{"formula": "Gd3Ru4Si12", "sg": "Cmce", "xc": "DFT-r2SCAN", "mean Bader charge on gadolinium atoms [e]": 1.59, "mean Bader charge on ruthenium atoms [e]": -1.06, "mean Bader charge on silicon atoms [e]": -0.04}
{"formula": "Fe2Ni5", "sg": "C2/c", "xc": "DFT-r2SCAN", "mean Bader charge on iron atoms [e]": 0.43, "mean Bader charge on nickel atoms [e]": -0.17}
{"formula": "AgRuO4", "sg": "P-1", "xc": "DFT-r2SCAN", "mean Bader charge on silver atoms [e]": 0.93, "mean Bader charge on ruthenium atoms [e]": 2.11, "mean Bader charge on oxygen atoms [e]": -0.76}
{"formula": "Sc5Si6", "sg": "Cmmm", "xc": "DFT-r2SCAN", "mean Bader charge on scandium atoms [e]": 1.47, "mean Bader charge on silicon atoms [e]": -1.22}
{"formula": "Zr6FeIn2", "sg": "P-62m", "xc": "DFT-r2SCAN", "mean Bader charge on zirconium atoms [e]": 0.88, "mean Bader charge on iron atoms [e]": -2.15, "mean Bader charge on indium atoms [e]": -1.58}
{"formula": "Ag3Zn8Ga2", "sg": "R-3m", "xc": "DFT-r2SCAN", "mean Bader charge on silver atoms [e]": -0.16, "mean Bader charge on zinc atoms [e]": 0.06, "mean Bader charge on gallium atoms [e]": 0.00}
{"formula": "Li3BiMnO6", "sg": "C2", "xc": "r²SCAN+U", "mean Bader charge on lithium atoms [e]": 0.91, "mean Bader charge on bismuth atoms [e]": 2.56, "mean Bader charge on manganese atoms [e]": 1.99, "mean Bader charge on oxygen atoms [e]": -1.21}
{"formula": "LaZrPt", "sg": "P4/nmm", "xc": "DFT-r2SCAN", "mean Bader charge on lanthanum atoms [e]": 1.20, "mean Bader charge on zirconium atoms [e]": 1.50, "mean Bader charge on platinum atoms [e]": -2.70}